DFT results

RPBE predicts that TiRh in P4/mmm has a cell volume V of 30.62 Å³, a number of formula units Z of 1 and a volume per atom of 15.31 Å³.